{"formula": "Pd1 Rh3 Y4", "sg": "P4/mmm, no. 123", "xc": "DFT (PBEsol)", "cell volume (8 atoms) [Å³]": 157.6, "volume per atom [Å³]": 19.70}
{"formula": "low-temperature monoclinic bismuth phosphate", "xc": "SevenNet-0 (machine-learned potential)", "unit-cell volume (Z = 4) [Å³]": 306.8}
{"formula": "In1 Ir2 Zr1", "sg": "I4/mmm, no. 139", "xc": "PET-MAD-S 1.6 (machine-learned potential)", "unit cell volume [Å³]": 136.9, "number of formula units Z": 2}
{"formula": "α-cesium lead chloride", "xc": "DFT (PBEsol)", "unit cell volume (Z = 1) [Å³]": 176.6}
{"formula": "zinc-blende SiGe", "sg": "F-43m", "xc": "DFT-LDA", "cell volume V [Å³]": 164.7, "number of atoms in the cell": 8, "volume per atom [Å³]": 20.59}
{"formula": "B1 zinc oxide", "xc": "DFT-LDA", "cell volume [Å³]": 74.56, "number of atoms in the cell": 8}
{"formula": "Hf1 In2 Tl1", "sg": "I-4m2, no. 119", "xc": "r2SCAN meta-GGA", "volume of the unit cell [Å³]": 181.1, "number of atoms in the cell": 8}
{"formula": "Al1 In1 N2", "sg": "P3m1, no. 156", "xc": "optB88-vdW", "conventional cell volume [Å³]": 107.9, "number of formula units Z": 2}